First-principles data

r2SCAN meta-GGA run on orthorhombic Ca2Y5Fe2 (Cmce, No. 64) finished: highest spin moment in any atom-centred sphere = 2.41 μ_B, energy change from the most favourable altermagnetic order to the most favourable competing order = -84 meV per magnetic atom
r2SCAN+rVV10 run on alpha-AlAsO4 finished: net spin moment = 0.00 Bohr magnetons per atom
r2SCAN meta-GGA run on hexagonal MnAs, (10-12) surface finished: γ_surf = 0.83 J/m2
r2SCAN+rVV10 run on Sr2SeS (R-3m) finished: atomic volume = 28.8 Å^3/atom
HSE06 hybrid DFT run on Bi2TeS2 (R3m), interstitial H finished: E(+1/0) - E_VBM = 1.16 eV, E_CBM - E(+1/0) = 0.00 eV
r2SCAN meta-GGA run on LaCr2Al20 (Fd-3m) finished: Al 3p electron count per atom (filled states) = 2.1, centroid of the occupied Al 3p PDOS (EF = 0) = -4.35 eV
at 0 K, the Pockels tensor run on Ni2In-type CaF2 finished: largest clamped electro-optic coefficient = 0.00 pm/V, largest clamped electro-optic figure of merit n³r/ε with ε along the field = 0.00 pm/V, maximum clamped electro-optic figure of merit n³r = 0.0 pm/V
r2SCAN + SOC run on HfMnGe (P4/nmm) finished: MCA constant = 2.16 MJ/m³, magnetic anisotropy energy (MAE) = 0.68 meV per magnetic atom, magnetocrystalline anisotropy field μ₀H_A = 7.2 T, magnetic hardness parameter = 2.18, theoretical maximum energy product = 114 kJ/m³, net spin magnetization = 0.76 T
r2SCAN+rVV10 run on monoclinic Tl2Y2ZrSe6 (C2/m, No. 12) finished: E above hull = 18 meV per atom, cohesive energy of the solid = 4.81 eV/atom, ρ_calc = 5.89 g/cc, formation energy per atom including spin-orbit coupling = -1.551 eV/atom
r2SCAN+rVV10 run on monoclinic Hg4GeS6 (Cc, No. 9) finished: DOS-weighted average of E − E_VBM over occupied S 3p states = -2.41 eV
r2SCAN meta-GGA run on Pr2AuP3 (Pnma) (remark: 4f levels left out) finished: calculated bandgap energy = 0.00 eV
MACE-MPA-0 (machine-learned potential) run on monoclinic Sr2LaTaO6 (C2/m, No. 12) finished: atomic volume = 15.6 Å^3/atom
r2SCAN+rVV10 run on monoclinic C11H14N2O5 (P21, No. 4) finished: C 2p electron count per atom (filled states) = 2.5, DOS-weighted average of E − E_VBM over occupied C 2p states = -5.07 eV, H 1s electron count per atom (filled states) = 0.6, DOS-weighted average of E − E_VBM over occupied H 1s states = -5.07 eV, O 2p electron count per atom (filled states) = 4.6, DOS-weighted average of E − E_VBM over occupied O 2p states = -3.27 eV
r2SCAN meta-GGA run on LaAgAl2 (Cmcm) finished: principal component of the electric field gradient at the lanthanum site = 4.25 ×10²¹ V/m², asymmetry parameter of the electric field gradient at La = 0.25, La NQCC (absolute value) = 21.2 MHz, highest nuclear quadrupole resonance frequency of lanthanum = 4.51 MHz, principal component of the electric field gradient at the silver site = -1.37 ×10²¹ V/m², asymmetry parameter of the electric field gradient at Ag = 0.51
r2SCAN with HSE06 band edges run on boron subarsenide (B6As), B vacancy, site 18h at 0.1 0.9 0.38, in the growth that favours it most (remark: further charges may be stable) finished: E_form (EF at midgap) = 4.75 eV
DFT (PBEsol) run on CuAu-ordered InGaSb2, 1 + 1 superlattice finished: atomic volume = 31.5 Å^3/atom
r2SCAN meta-GGA run on MgZrRh (P4/nmm), (100) surface, 16.2 Å film finished: average nearest-neighbor distance = 2.724 Å, z_max − z_min of the slab's atomic positions = 15.00 Å, closest atom–atom distance = 2.583 Å
r2SCAN meta-GGA run on tetragonal Ti2Ru3Al (P4/mmm, No. 123) finished: DOS(EF) = 0.42 per eV per atom
SevenNet-0 (machine-learned potential) run on tetragonal BiSeO (I4/mmm, No. 139) finished: min. optical phonon freq. at Γ (imag. as negative) = 47.25 cm-1
r2SCAN meta-GGA run on rutile (TiO2) finished: ΔEf = -3.33 eV/atom [experiment: formation enthalpy = -912.7 kJ/mol (rutile, 298 K)]
SOGGA11 run on orthorhombic Hg3ZnTe4 (Amm2, No. 38), at 1 GPa (remark: without LO-TO splitting) finished: top zone-centre optical mode = 172 cm-1
the RPA on the spins' coupling (on r2SCAN+U's orbitals) run on monoclinic RbYMnWO6 (P21, No. 4) (remark: too small to rank the orders) finished: E_AFM − EFM (RPA) = -4 meV per magnetic atom
HSE06 hybrid DFT run on monoclinic Cs3ScCl6 (C2/c, No. 15) finished: calculated lowest direct bandgap = 5.63 eV, calculated band gap including spin-orbit coupling = 5.62 eV
HSE06 + SOC run on orthorhombic LiSrBS3 (Pnma, No. 62), electrons as charge carriers finished: peak relaxation-time-normalized power factor at 300 K = 4.7 ×10¹⁰ W/(m K² s), peak relaxation-time-normalized power factor at 900 K = 23 ×10¹⁰ W/(m K² s)
r2SCAN meta-GGA run on Ca3Si2As4 (P21/c) finished: elastic constant C11 = 98.0 GPa, elastic constant C12 = 25.6 GPa, elastic constant C13 = 34.9 GPa, elastic constant C22 = 99.7 GPa, elastic constant C23 = 33.9 GPa, elastic constant C33 = 105 GPa
r2SCAN meta-GGA run on CsCl-type PdAl, (100) surface, outermost layer half a layer of Pd, subsurface Al finished: direction-averaged surface stress (tensile positive) = 2.0 N/m
r2SCAN+rVV10 shifted to the HSE06 gap run on monoclinic C8H20AuF6N4P (C2/m, No. 12) finished: index of refraction for b-polarized light (589 nm) = 1.55, principal refractive index at 589 nm (39° from a) = 1.64, n (λ = 589 nm, E at 31° to c) = 1.71
r2SCAN+rVV10 run on monoclinic Fr2VSeS2 (C2/m, No. 12) finished: V–S nearest-neighbor distance = 2.14 Å, V–Se nearest-neighbor distance = 2.28 Å, Fr–S nearest-neighbor distance = 3.56 Å
r2SCAN meta-GGA run on trigonal NiCuAl (P3m1, No. 156) finished: ρ_calc = 7.06 g/cc, formation energy ΔEcp relative to the most competing phases = 63 meV per atom, cohesive energy of the solid = 4.43 eV/atom, density of states at the Fermi level = 0.43 per eV per atom
HSE06 hybrid DFT run on rhombohedral Li2SiTeO6 (R3, No. 146) finished: electron band mass = 0.65 m0
r2SCAN meta-GGA run on monoclinic Au8Al2Ge (C2/m, No. 12) finished: elastic constant C44 = 32.7 GPa, elastic constant C55 = 16.1 GPa, elastic constant C66 = 29.1 GPa, elastic constant C15 = -6.6 GPa, elastic constant C25 = -0.7 GPa, elastic constant C35 = -5.7 GPa
r2SCAN+rVV10 with HSE06 band edges run on monolayer MoSe2 on As(0001) (remark: this method failed a lab check: a barrier's change between two contacts, against spectra) finished: n-type Schottky barrier height = 0.541 eV, p-type Schottky barrier height = 1.26 eV